First-principles data

| compound | symmetry | method | result |
|---|---|---|---|
| Cu₃S₂ | P4mm, #99 | WC | volume of the unit cell 73.48 Å³; number of formula units Z 1 |
| Al₄LaNaSi₄ | P2/m, #10 | DFT-r2SCAN | unit cell volume 215.6 Å³; number of formula units Z 1 |
| Ni₂Pd | P3̄m1, #164 | MEAM (force field) | unit-cell volume (6 atoms) 74.72 Å³ |
| CoCaO₃ | Pnma, #62 | DFT-r2SCAN | unit cell volume 200.2 Å³; number of formula units Z 4; volume per atom 10.01 Å³ |
| Al₂MnS₂Se₂ | P1, #1 | DFT-r2SCAN | conventional cell volume (7 atoms) 164.3 Å³; volume per atom 23.47 Å³ |
| Al₄N₂PAs | I4̄, #82 | DFT-r2SCAN | unit-cell volume (16 atoms) 240.6 Å³ |
| fluorite-type NbH2 | Fm-3m | DFT-PBE | conventional cell volume 95.87 Å³; number of atoms in the cell 12 |
| SnIn₅Ni₂Sr₂ | C2, #5 | DFT-r2SCAN | conventional cell volume (Z = 2) 487.4 Å³ |
| HgO | I41md | r2SCAN+rVV10 | volume of the conventional unit cell 111.9 Å³; number of atoms in the cell 8 |
| CoRu₇ | Pmmm, #47 | PET-OMat-S (machine-learned potential) | unit cell volume (Z = 1) 107.7 Å³ |
| indium monoselenide | R3m, #160 | PBE+D3(BJ) | cell volume V (hexagonal axes) 348.3 Å³; number of atoms in the cell 12 |
| PrPd2Ga | Pnma | DFT-r2SCAN | volume of the conventional unit cell (16 atoms) 310.7 Å³; volume per atom 19.42 Å³ |